1. Pd7Ge2Te [I4/mmm]: r2SCAN meta-GGA L* 79, CIELAB a* -1, CIE 1976 b* coordinate 6, chroma C* 6